Calculated properties

| Formula | Symmetry | Method | States at the Fermi level [per eV per atom] |
|---|---|---|---|
| monoclinic Al3Ga8 | No. 12 | r2SCAN meta-GGA | 0.37 |
| rhombohedral Al7Au2Y3 | No. 166 | r2SCAN meta-GGA | 0.35 |
| rhombohedral BBa2Pd6Sn | No. 166 | r2SCAN meta-GGA | 0.56 |
| hexagonal BGa2Mg3Ru3 | No. 189 | r2SCAN meta-GGA | 0.47 |